Calculated properties

[PBEsol, with HSE06's band energies] GaP (gallium phosphide): ambipolar carrier mobility = 304 cm² V⁻¹ s⁻¹